Calculated properties

When Mg$_{2}$Cd$_{2}$S$_{3}$Se (P3m1) is calculated with HSE06, the unit cell volume is 199.5 Å³ and the number of formula units Z is 1.

We ran PBE+U on Na2SnV3O8 (Cc) and found that its conventional cell volume is 674.8 Å³, its number of atoms in the cell is 56 and its volume per atom is 12.05 Å³.

We ran r²SCAN on Ca$_{2}$Ni$_{9}$Ga (Cmmm) and found that its volume of the unit cell (Z = 2) is 327.1 Å³.

We ran PET-MAD-S 1.6 (machine-learned potential) on LiAlTaP$_{3}$ (Ama2) and found that its cell volume (24 atoms) is 480.3 Å³.